Calculated properties

Hf2NbRh (space group P4/mmm)
functional: DFT-r2SCAN
Hf–Rh nearest-neighbor distance: 2.83 Å
Hf–Nb nearest-neighbor distance: 2.95 Å

ordered Sr0.5Ca0.5F (space group R-3m)
functional: vdW-DF3-opt2
lowest q = 0 optical phonon frequency ν_opt (minus sign if imaginary): 113.3 cm^-1

Cd3PI2Br (space group Pm)
functional: r²SCAN+rVV10
Bader volume averaged over Cd sites: 23.2 Å^3
Bader volume averaged over P sites: 30.2 Å^3
Bader volume averaged over I sites: 49.0 Å^3
Bader volume averaged over Br sites: 39.9 Å^3

Al4TiO8 (space group C2/m)
functional: DFT-r2SCAN
hole effective mass at 9° from the c* axis: 4.6 mₑ
m*_h,b: 4.7 mₑ
hole effective mass at 9° from the a axis: 13 mₑ

BaZnSn2F8 (space group P-1), holes
functional: r²SCAN + SOC
largest ratio of power factor to scattering time at room temperature: 12 ×10¹⁰ W/(m K² s)
largest ratio of power factor to scattering time at 600 K: 22 ×10¹⁰ W/(m K² s)
largest ratio of power factor to scattering time at 900 K: 27 ×10¹⁰ W/(m K² s)

Ga5P4Sb (space group R3m), at 6 GPa
functional: DFT-PBEsol
lowest q = 0 optical phonon frequency ν_opt (minus sign if imaginary): 33.99 cm^-1

spinel CdAl2Se4
functional: PBEsol, with HSE06's band energies
relative contribution of acoustic phonons to the resistivity for conduction electrons, to the nearest 5 per cent: 0.00 %
electron transport lifetime τ_tr: 77 fs
electron mobility along the highest-mobility axis (full matrix elements): 1100 cm² V⁻¹ s⁻¹
magnitude of the thermoelectric power α for electron doping of 10¹⁸ cm⁻³ within that model: 190 uV/K
electron density-of-states effective mass (HSE06): 0.12 mₑ
n-type weighted mobility μ_n(m_d*/m_0)^(3/2): 44 cm² V⁻¹ s⁻¹

hexagonal Ti3Se4 (10-10) covered by hexagonal PdTe (10-10)
functional: r²SCAN+rVV10
shortest film–substrate distance: 2.52 Å
work function difference (film minus the substrate): 1.33 eV

Ca2Mg5Zn2Al (space group P4/mbm)
functional: DFT-r2SCAN
magnitude of C_Q(Zn): 10.1 MHz
position of the highest-frequency peak in the zinc NQR spectrum: 2.86 MHz
EFG V_zz (Al): -1.01 ×10²¹ V/m²
η of the EFG at Al: 0.00
magnitude of C_Q(Al): 3.59 MHz
position of the highest-frequency peak in the aluminum NQR spectrum: 1.08 MHz

NiTa2O6 (space group P321)
functional: r²SCAN+U
phonon free energy F_ph(50 K): 70 meV atom⁻¹
phonon free energy F_ph(100 K): 69 meV atom⁻¹
phonon free energy F_ph(200 K): 61 meV atom⁻¹
phonon free energy F_ph(298 K): 45 meV atom⁻¹
phonon free energy F_ph(600 K): -36 meV atom⁻¹
phonon free energy F_ph(1000 K): -200 meV atom⁻¹

GdPd2Ag (space group P4/mmm)
functional: DFT-r2SCAN
magnetic moment: 0.00 Bohr magnetons per atom

Ca2ZnP2 (space group Cmc21)
functional: DFT-r2SCAN
formation energy per atom: -1.16 eV/atom

K4La3PrSe8 (space group R-3m)
functional: r²SCAN+rVV10
energy above hull (E_hull): 0.0 meV atom⁻¹
mass per unit volume: 4.42 g/cc

BaPtS6 (space group P-1)
functional: r²SCAN+rVV10
shear modulus: 10.2 GPa
modulus of elasticity: 26.8 GPa
negative ratio of transverse to axial strain: 0.31
mass per unit volume: 3.74 g/cc
bulk modulus (K): 21.0 GPa
universal anisotropy index A^U: 9.0

Y2Sn3 (space group P4/m)
functional: DFT-r2SCAN
real permittivity ε′ at 633 nm: -4.1
imaginary part of the relative permittivity at 633 nm: 24

LaMnCo2 (space group R-3m)
functional: DFT-HSE06
remark: doubtful: it relaxed to a cell whose proportions differ from the given one's by over 8%
magnetic moment: 1.85 Bohr magnetons per atom

MgRh6Al5 (space group Immm), (1 0 0) surface, MgRh6Al5-terminated, with MgRh6Al5 beneath
functional: DFT-r2SCAN
azimuthally averaged tensile surface stress: 2.7 N/m

hexagonal WS2 (0001) covered by tetragonal Ca4Sb2O (001)
functional: r²SCAN+rVV10
work of separation (WoS): 0.421 J/m²
shortest film–substrate distance: 3.13 Å
interface dipole: -0.256 eV

Ba3LaIrO6 (space group R-3c)
functional: DFT-r2SCAN
number of 5p electrons per barium atom in filled states: 5.9
centre of gravity of the occupied Ba 5p states with respect to the top of the valence band: -12.29 eV
number of 5d electrons per lanthanum atom in filled states: 1.3
centre of gravity of the occupied La 5d states with respect to the top of the valence band: -3.60 eV
number of 4f electrons per lanthanum atom in filled states: 0.3
centre of gravity of the occupied La 4f states with respect to the top of the valence band: -2.67 eV

Ba3Pd2Ga3 (space group Cmcm)
functional: DFT-r2SCAN
ε_2 at 3 eV excluding the intraband (Drude) term: 7.7
ε_2 at 5 eV excluding the intraband (Drude) term: 3.4

Cu2C5NH4SCl (space group Pc)
functional: DFT-r2SCAN
formation energy per atom: -0.09 eV/atom

Li4SmDy3S8 (space group R-3m)
functional: r²SCAN shifted to the HSE06 gap
remark: 4f levels left out
direct-transition absorption onset at α = 1 × 10⁴ cm⁻¹: 3.74 eV
computed absorption onset energy minus bandgap: 0.95 eV
direct-transition absorption onset at α = 10 × 10⁴ cm⁻¹: 3.81 eV
coefficient of direct absorption for 589 nm light: 0.00 per μm
limiting efficiency of a 0.5-micrometre-thick solar cell based on the direct absorption spectrum: 0.6 %

ZrFe4Au (space group F-43m), -1.5% equibiaxial strain in (001), other strain components zero
functional: MACE-MPA-0 (machine-learned potential)
lowest q = 0 optical phonon frequency ν_opt (minus sign if imaginary): 101.0 cm^-1

a-Si–N (42.9 at.% Si and 57.1 at.% N), B_i
functional: DFT-HSE06
remark: this method failed its lab check in oxides; a learned potential made the glass
standard deviation of the (+3/+2) charge transition level above the VBM across sites: 0.79 eV
standard deviation of the (+2/+1) charge transition level above the VBM across sites: 0.48 eV
standard deviation of the (+3/+1) charge transition level above the VBM across sites: 0.58 eV

Ba3In2SnBi6 (space group P-3m1)
functional: r²SCAN+rVV10
EFG V_zz (In): -5.87 ×10²¹ V/m²
η of the EFG at In: 0.00
magnitude of C_Q(In): 110 MHz
position of the highest-frequency peak in the indium NQR spectrum: 18.3 MHz
EFG V_zz (Sn): -5.36 ×10²¹ V/m²
η of the EFG at Sn: 0.00

CH3LaO7S (space group P43)
functional: r²SCAN+rVV10 and r²SCAN
maximum energy harvesting figure of merit: 0.93 GPa

Mn3Ge2 (space group R-3m)
functional: DFT-r2SCAN
mass per unit volume: 6.83 g/cc
signed distance to the hull of all other phases (positive above): 64 meV atom⁻¹
cohesive energy per atom: 3.61 eV/atom
total DOS at the Fermi energy: 0.41 per eV per atom

HgInO2 (space group R-3m)
functional: DFT-r2SCAN
lowest plasma energy ħω_p over all polarisations: 2.39 eV
intermediate-to-maximum principal plasma frequency ratio: 1
total solar absorptance of a smooth, flat surface: 70 %
visible light transmittance of a film 10 nm thick: 73 %
plasmonic quality factor −ε_1/ε_2 at 633 nm: 0.00
R at 633 nm: 17 %

Ag6Au2Se3S (space group C2)
functional: r²SCAN + SOC
electronic band gap at the r2SCAN+SOC level: 0.45 eV

C12H12AlCl2N (space group P21)
functional: r²SCAN+rVV10
stiffness matrix element C11: 12.6 GPa
stiffness matrix element C12: 8.5 GPa
stiffness matrix element C13: 10.0 GPa
stiffness matrix element C22: 12.8 GPa
stiffness matrix element C23: 10.4 GPa
stiffness matrix element C33: 20.3 GPa

Ni2WSe4 (space group I-42m)
functional: r²SCAN+rVV10
formation energy per atom: -0.34 eV/atom

Cu2ZnSnS4 (space group P-42c)
functional: r²SCAN + SOC
remark: The undoped crystal's own electrons and holes change the coefficient by 10 μV/K or more up to 10¹⁸ per cm³ at 600 K and up to 10¹⁹ at 900 K, and the second set's often at heavier doping and lower temperature too. Those values, of which some even have their sign reversed, hang on the gap, and on giving electrons and holes the same relaxation time. r2SCAN usually makes a gap too narrow. HSE06 gives these bands a gap of 1.28 eV
undoped electrical conductivity over relaxation time along the a axis at room temperature: 0.00022 ×10¹⁸ per Ω m s
undoped electrical conductivity over relaxation time along the a axis at 600 K: 0.057 ×10¹⁸ per Ω m s
undoped electrical conductivity over relaxation time along the a axis at 900 K: 0.45 ×10¹⁸ per Ω m s
intrinsic σ/τ along c at room temperature: 0.00024 ×10¹⁸ per Ω m s
intrinsic σ/τ along c at 600 K: 0.057 ×10¹⁸ per Ω m s
intrinsic σ/τ along c at 900 K: 0.43 ×10¹⁸ per Ω m s